Calculated properties

At the GGA-PBEsol level, Lu₂InSn₃O₆ (No. 12) shows a unit cell volume (24 atoms) of 389.5 Å³.
At the r2SCAN meta-GGA level, MoBeSi (No. 129) shows a volume of the conventional unit cell (Z = 2) of 72.96 Å³ and a volume per atom of 12.16 Å³.
At the r2SCAN+rVV10 level, Y2CI2 (R-3m) shows a volume of the conventional unit cell (hexagonal axes, 15 atoms) of 404.1 Å³ and a volume per atom of 26.94 Å³.
At the GGA-PBEsol level, InGa₂B₂As₅ (No. 160) shows a cell volume V (hexagonal axes) of 598.5 Å³, a number of atoms in the cell of 30 and a volume per atom of 19.95 Å³.
According to GGA-PBEsol, Zn₅CuSiO₈ (No. 71) has a cell volume (30 atoms) of 301.2 Å³ and a volume per atom of 10.04 Å³.
At the GGA-PBEsol level, Mg₂Zn₅O₇ (No. 160) shows a unit cell volume (hexagonal axes, 42 atoms) of 495.6 Å³.
According to r2SCAN+rVV10, (NO)(PF₆) (nitrosonium hexafluorophosphate) (No. 146) has a volume of the conventional unit cell (hexagonal axes, 27 atoms) of 309.4 Å³.
At the RPBE level, Zr2NTe (Pmm2) shows a volume of the conventional unit cell (Z = 1) of 75.52 Å³ and a volume per atom of 18.88 Å³.
At the PET-OMat-S (machine-learned potential) level, MgCdZnS₃ (No. 44) shows a volume of the unit cell of 276.7 Å³ and a number of formula units Z of 2.
According to GGA-PBEsol, Al₂SiO₅ (No. 63) has a unit cell volume of 297.2 Å³ and a number of atoms in the cell of 32.
According to SevenNet-l3i5 (machine-learned potential), pyrite titanium dioxide has a unit cell volume of 117.6 Å³, a number of formula units Z of 4 and a volume per atom of 9.800 Å³.
At the r2SCAN meta-GGA level, Be₃Ga₂B₂S₉ (No. 1) shows a cell volume V of 797.3 Å³ and a number of atoms in the cell of 48.
According to r2SCAN+D3(BJ), LuGaTe₃ (No. 36) has a unit-cell volume (Z = 4) of 658.2 Å³.
According to GGA-PBEsol, MgCd₂HgSe₄ (No. 121) has a volume of the conventional unit cell of 444.4 Å³ and a number of formula units Z of 2.
According to r2SCAN-L, Ta2NiS5 (Cmcm) has a unit cell volume (Z = 4) of 662.7 Å³.
According to PET-OMat-S (machine-learned potential), Ti₃Co₃RhAl (No. 20) has a conventional cell volume of 430.2 Å³ and a number of formula units Z of 4.
At the r2SCAN meta-GGA level, TiMn₂ (No. 194) shows a unit cell volume (12 atoms) of 170.2 Å³.
According to r2SCAN+rVV10, RhAsTe (P213) has a volume of the unit cell of 236.2 Å³, a number of atoms in the cell of 12 and a volume per atom of 19.68 Å³.
At the r2SCAN+rVV10 level, Zn2O(CN2) (P-4m2) shows a volume of the conventional unit cell (12 atoms) of 147.8 Å³ and a volume per atom of 12.32 Å³.
According to r2SCAN meta-GGA, YAlGe (No. 62) has a conventional cell volume (Z = 4) of 242.5 Å³.
At the GGA-PBEsol level, ZrO2 (P42/nmc) shows a unit-cell volume of 66.52 Å³ and a number of atoms in the cell of 6.
At the MACE-MPA-0 (machine-learned potential) level, TaAl3 (I4/mmm) shows a volume of the conventional unit cell (Z = 4) of 250.0 Å³.
At the r2SCAN+rVV10 level, YBiTe₃ (No. 11) shows a unit cell volume (10 atoms) of 351.7 Å³ and a volume per atom of 35.17 Å³.
At the rVV10 level, NbSe₅ (No. 63) shows a volume of the conventional unit cell of 618.0 Å³, a number of atoms in the cell of 24 and a volume per atom of 25.75 Å³.